Calculated properties

When TaPt3 (P63/mmc) is calculated with r²SCAN, the conventional cell volume (Z = 2) is 124.8 Å³.

When tetragonal BiOCl (P4/nmm) is calculated with DFT-LDA, the conventional cell volume (6 atoms) is 106.1 Å³.

We ran r2SCAN+D3(BJ)-ATM on LaLuNb2O8 (I-4, No. 82) and found that its conventional cell volume is 309.5 Å³ and its number of atoms in the cell is 24.

When Hf2Ti2CN3 (Pmm2, No. 25) is calculated with PET-OMat-S (machine-learned potential), the conventional cell volume (Z = 1) is 87.39 Å³ and the volume per atom is 10.92 Å³.

We ran r2SCAN+U on Ni5O4(AsO4)2 (C2, No. 5) and found that its conventional cell volume is 404.3 Å³ and its number of atoms in the cell is 38.

When RbNaHg2Br6 (R-3) is calculated with PET-OMat-S (machine-learned potential), the conventional cell volume (hexagonal axes) is 1171 Å³, the number of formula units Z is 3 and the volume per atom is 39.02 Å³.

We ran r2SCAN+D3(BJ) on PN2Cl5 (P1, No. 1) and found that its conventional cell volume is 207.6 Å³, its number of formula units Z is 1 and its volume per atom is 25.95 Å³.

We ran r2SCAN+D3(BJ) on RbAuO2 (Cmcm) and found that its conventional cell volume is 333.0 Å³ and its number of formula units Z is 4.

When BaClI (F-43m, No. 216) is calculated with PET-MAD-S 1.6 (machine-learned potential), the conventional cell volume (Z = 4) is 490.8 Å³ and the volume per atom is 40.90 Å³.

When Cu2InGaSe4 (I-4, No. 82) is calculated with GGA-PBE, the conventional cell volume is 395.8 Å³ and the number of formula units Z is 2.

When Mg3CrN4 (C2/m, No. 12) is calculated with GGA-PBEsol, the conventional cell volume (32 atoms) is 369.3 Å³ and the volume per atom is 11.54 Å³.

When AlPSiS (P3m1, No. 156) is calculated with PET-MAD-S 1.6+D3(BJ) (machine-learned potential), the conventional cell volume (Z = 1) is 83.87 Å³ and the volume per atom is 20.97 Å³.

When In2AlGaO4 (C2, No. 5) is calculated with MACE-MPA-0 (machine-learned potential), the conventional cell volume is 293.4 Å³ and the number of formula units Z is 2.

We ran PBEsol+D3(BJ) on Mg5ZnTe6 (P-31m) and found that its conventional cell volume (Z = 1) is 297.9 Å³ and its volume per atom is 24.83 Å³.

When CrTaF8 (C2/c) is calculated with r2SCAN+U, the conventional cell volume (40 atoms) is 653.6 Å³ and the volume per atom is 16.34 Å³.

We ran optB88-vdW on ZrTiPd2 (P4/mmm) and found that its conventional cell volume is 68.82 Å³, its number of formula units Z is 1 and its volume per atom is 17.20 Å³.

We ran r2SCAN+rVV10 on RbSCN (Pbcm, No. 57) and found that its conventional cell volume is 360.5 Å³, its number of atoms in the cell is 16 and its volume per atom is 22.53 Å³.

We ran r²SCAN on IrIn3 (P42/mnm, No. 136) and found that its conventional cell volume is 359.8 Å³, its number of formula units Z is 4 and its volume per atom is 22.49 Å³.

We ran PET-OMat-S (machine-learned potential) on PtNi2Cu2Al5 (P4mm) and found that its conventional cell volume is 130.5 Å³ and its number of atoms in the cell is 10.

We ran r²SCAN on ordered Cs1.5K0.5Te (Cmcm, No. 63) and found that its conventional cell volume is 1321 Å³, its number of atoms in the cell is 24 and its volume per atom is 55.04 Å³.

When CaMg2SeS2 (Immm, No. 71) is calculated with GGA-PBEsol, the conventional cell volume is 241.7 Å³ and the number of formula units Z is 2.

When Sr2CdNBi (P4/mmm, No. 123) is calculated with PET-MAD-S 1.6 (machine-learned potential), the conventional cell volume is 127.2 Å³ and the number of atoms in the cell is 5.

When NaBaTaS4 (P21/c, No. 14) is calculated with r2SCAN+rVV10, the conventional cell volume is 737.5 Å³ and the number of formula units Z is 4.

We ran r²SCAN on Sc6Os7Al8Si8 (Fm-3m) and found that its conventional cell volume (116 atoms) is 1774 Å³.

When LiBi2NbO6 (Pm, No. 6) is calculated with GGA-PBEsol, the conventional cell volume is 160.6 Å³ and the number of atoms in the cell is 10.

We ran PET-OMat-S (machine-learned potential) on Ta8Au (I4/mmm, No. 139) and found that its conventional cell volume (Z = 2) is 326.8 Å³.

We ran HSE on Ga2In2N3As (Cm, No. 8) and found that its conventional cell volume (Z = 2) is 255.2 Å³.

We ran GGA-PBEsol on FrPdO2 (Cmcm) and found that its conventional cell volume (16 atoms) is 393.0 Å³ and its volume per atom is 24.56 Å³.

When LuYV2O8 (I-4m2, No. 119) is calculated with r²SCAN, the conventional cell volume (24 atoms) is 312.5 Å³.

We ran r²SCAN on HfZrTi2Se8 (C222, No. 21) and found that its conventional cell volume (24 atoms) is 600.1 Å³.

We ran DFT-LDA on TiO2 (anatase) and found that its conventional cell volume (12 atoms) is 132.3 Å³.

We ran r²SCAN on Os5Ir4C (P-6m2, No. 187) and found that its conventional cell volume is 132.9 Å³ and its number of atoms in the cell is 10.